DFT results

At the DFT (r2SCAN) level, Na5AmO4 (Immm) shows a size of the spin moment per americium atom with spin-orbit interaction included of 5.22 Bohr magnetons and a net spin moment with SOC of 5.81 μB per formula unit.
According to SCAN, a neutral vacancy on the S sublattice (site 6 of 6) in ordered Hg0.5Zn0.5S (Pm) (24-atom cell, from the pure elements) (remark: doubtful: it includes the strain energy of another functional's geometry) has an E_f of 1.86 eV.
At the DFT (PBEsol) level, the beryllium aluminum selenide BeAl2Se4 (I-4) shows an enthalpy of formation of -0.81 eV/atom.
According to HSE06 with independent particles, Cd1 Cu2 Se3 Si1 Te1 (Cm) has a HSE06 high-frequency dielectric constant in the independent-particle approximation of 7.36 and an optical absorption coefficient at 248 nm (HSE06 bands) of 85.30 per μm.
According to r2SCAN+U, Ba3 Fe2 Ge4 O14 (C2) has an enthalpy of formation of -2.31 eV/atom.
According to DFT (r2SCAN), PtRhCo8 (P4/m) has an atomic volume of 11.8 Å3/atom.
According to r2SCAN+rVV10, CuHg2AlSe4 (I-4) has a magnetization M of 0.00 Bohr magnetons per atom.
According to DFT (r2SCAN), the calcium nickel ruthenium boride Ca3Ni6RuB2 (R-3m) has a ρλ along the worst axis of 18.9 ×10⁻¹⁶ Ω m².